{"formula": "Ba2Bi2O2S3", "sg": "C2/m", "xc": "HSE06 + spin-orbit coupling", "undoped carriers of each sign (900 K) [per cm³]": 2e+15}
{"formula": "monolayer PdS2 on Ti(10-10)", "xc": "r²SCAN+rVV10", "remark": "the sheet didn't stay whole", "unrelaxed work of separation [J/m²]": 7.543, "spacing [Å]": 1.08, "work function of the contact [eV]": 3.924, "change of vacuum level on adding the sheet [eV]": 1.339}